Compound	Symmetry	Method	Result
YCmCl₆	No. 5	r²SCAN+rVV10	hole DOS mass mdh 1.7 m0; NV (300 K) 5.3e+19 cm^-3; separation of the two highest valence bands in the VBM spin channel 0.13 eV; absolute VBM↑–VBM↓ separation 0.58 eV
MoO2IBr	Cc	r²SCAN+rVV10	hole DOS mass mdh 3.3 m0; NV (300 K) 1.5e+20 cm^-3; energy separation between the two highest valence bands 0.20 eV
NiGeS₃	No. 38	r²SCAN+rVV10	hole DOS mass mdh 1.9 m0; NV (300 K) 6.5e+19 cm^-3; energy separation between the two highest valence bands 0.36 eV
NaPmBr4	P2/m	r²SCAN+rVV10	hole DOS mass mdh 1.8 m0; NV (300 K) 5.9e+19 cm^-3; energy separation between the two highest valence bands 0.12 eV